DFT results

crystal & space group & functional & V/N [Å³/atom] \\
\hline
Pb3Cd2O8 & C2/m & r2SCAN & 15.1 \\